Simulation summary

When the (111) facet of monoclinic SrW2O6 [C2/m, monoclinic] (terminated by 2 O over W) is calculated with r²SCAN+U, the surface formation energy is 0.62 J m-2.